## GeSSe (No. 14), V<sub>Se</sub>
r2SCAN+rVV10 with HSE06 band edges results
0–0 transition energy for hole capture starting from charge state -1: 1.90 eV
reorganisation energy λ for hole capture by a centre of charge -1: 0.63 eV
mean phonon energy of the q → q + 1 hole-capture transition with q = -1: 20 meV
Huang–Rhys factor (lower bound) for hole capture in the -1 charge state: 30.8
classical NMP hole-capture barrier (initial charge state -1): 0.64 eV
photoluminescence peak energy for radiative recombination of a valence-band hole with the defect in charge state -1: 1.27 eV

## Be<sub>2</sub>O<sub>10</sub>P<sub>3</sub>Rb (No. 15), Cl<sub>O</sub>, site 8f at 0.17 0.07 0.86
r2SCAN with HSE06 band edges results
0–0 transition energy for hole capture starting from charge state -1: 4.39 eV
reorganisation energy λ for hole capture by a centre of charge -1: 1.84 eV
photoluminescence peak energy for radiative recombination of a valence-band hole with the defect in charge state -1: 2.55 eV
emission FWHM at 300 K for hole capture in charge state -1: 0.89 eV

## SrTe3O8 (P42/m), C on O's site, site 8k at 0.19 0.59 0.19
r2SCAN with HSE06 band edges results
remark: further charges may be stable
0–0 transition energy for hole capture starting from charge state +1: 2.20 eV
reorganisation energy λ for hole capture by a centre of charge +1: 0.87 eV
photoluminescence peak energy for radiative recombination of a valence-band hole with the defect in charge state +1: 1.32 eV
emission FWHM at 300 K for hole capture in charge state +1: 0.67 eV

## Ca<sub>2</sub>GeN<sub>4</sub>Si (No. 82), C<sub>N</sub>
r2SCAN with HSE06 band edges results
ZPL (e⁻ capture at q = 0): 3.11 eV
reorganisation energy λ for electron capture by a centre of charge 0: 0.73 eV
mean phonon energy ħω for electron capture at q = 0: 67 meV
classical electron capture barrier for charge state 0: 1.93 eV
free-to-bound emission peak (radiative electron capture, initial q = 0): 2.38 eV
PL band width W(300 K) for electron capture by the 0 state: 0.56 eV

## AsNa<sub>3</sub>S<sub>3</sub> (No. 198), Na<sub>i</sub>
r2SCAN with HSE06 band edges results
remark: further charges may be stable
0–0 transition energy for hole capture starting from charge state 0: 2.18 eV
reorganisation energy λ for hole capture by a centre of charge 0: 1.57 eV
mean phonon energy of the q → q + 1 hole-capture transition with q = 0: 13 meV
Huang–Rhys factor (lower bound) for hole capture in the 0 charge state: 125.2
classical NMP hole-capture barrier (initial charge state 0): 0.06 eV

## BeCd<sub>2</sub>O<sub>3</sub> (No. 36), N<sub>O</sub>, site 8b at 0.14 0.19 0.55
r2SCAN with HSE06 band edges results
0–0 transition energy for hole capture starting from charge state -1: 1.66 eV
reorganisation energy λ for hole capture by a centre of charge -1: 0.56 eV
mean phonon energy of the q → q + 1 hole-capture transition with q = -1: 50 meV
Huang–Rhys factor (lower bound) for hole capture in the -1 charge state: 11.2
classical NMP hole-capture barrier (initial charge state -1): 0.54 eV
photoluminescence peak energy for radiative recombination of a valence-band hole with the defect in charge state -1: 1.10 eV

## GaAlTe3 (Cc), Si on Ga's site
r2SCAN+rVV10 with HSE06 band edges results
remark: further charges may be stable
0–0 transition energy for hole capture starting from charge state -1: 1.00 eV
reorganisation energy λ for hole capture by a centre of charge -1: 0.66 eV

## As<sub>2</sub>BaO<sub>8</sub>Zn<sub>2</sub> (No. 14), H<sub>i</sub>
r2SCAN with HSE06 band edges results
0–0 transition energy for hole capture starting from charge state -1: 3.36 eV
reorganisation energy λ for hole capture by a centre of charge -1: 1.49 eV
mean phonon energy of the q → q + 1 hole-capture transition with q = -1: 42 meV
Huang–Rhys factor (lower bound) for hole capture in the -1 charge state: 35.2
classical NMP hole-capture barrier (initial charge state -1): 0.59 eV
photoluminescence peak energy for radiative recombination of a valence-band hole with the defect in charge state -1: 1.88 eV

## Bi<sub>2</sub>CuKS<sub>4</sub> (No. 36), K<sub>Bi</sub>, site 4a at 0 0.38 0.83
r2SCAN with HSE06 band edges results
remark: further charges may be stable
ZPL (e⁻ capture at q = -1): 1.16 eV
reorganisation energy λ for electron capture by a centre of charge -1: 0.36 eV
mean phonon energy ħω for electron capture at q = -1: 22 meV
lower bound on the Huang–Rhys factor S for electron capture in charge state -1: 16.1
classical electron capture barrier for charge state -1: 0.44 eV
free-to-bound emission peak (radiative electron capture, initial q = -1): 0.80 eV

## SnPO3F (P21/c), interstitial F
r2SCAN+rVV10 with HSE06 band edges results
ZPL (e⁻ capture at q = 0): 3.30 eV
reorganisation energy λ for electron capture by a centre of charge 0: 2.02 eV
free-to-bound emission peak (radiative electron capture, initial q = 0): 1.28 eV
PL band width W(300 K) for electron capture by the 0 state: 0.87 eV

## AgO<sub>4</sub>VZn (No. 82), Co<sub>Zn</sub>
r2SCAN with HSE06 band edges results
remark: further charges may be stable
ZPL (e⁻ capture at q = +1): 2.51 eV
reorganisation energy λ for electron capture by a centre of charge +1: 0.48 eV
mean phonon energy ħω for electron capture at q = +1: 86 meV
lower bound on the Huang–Rhys factor S for electron capture in charge state +1: 5.6
classical electron capture barrier for charge state +1: 2.15 eV
free-to-bound emission peak (radiative electron capture, initial q = +1): 2.03 eV

## B<sub>2</sub>Mg<sub>3</sub>O<sub>6</sub> (No. 58), V<sub>O</sub>, site 8h at 0.2 0.7 0.36
r2SCAN with HSE06 band edges results
ZPL (e⁻ capture at q = +1): 3.67 eV
reorganisation energy λ for electron capture by a centre of charge +1: 2.44 eV
mean phonon energy ħω for electron capture at q = +1: 60 meV
lower bound on the Huang–Rhys factor S for electron capture in charge state +1: 40.8
classical electron capture barrier for charge state +1: 0.16 eV
free-to-bound emission peak (radiative electron capture, initial q = +1): 1.23 eV